Calculated properties

- CaO2 in Cmcm, lattice parameters set to SrO2 values: PBEsol lowest optical phonon frequency at Γ (imaginary shown as negative) 74.96 cm^-1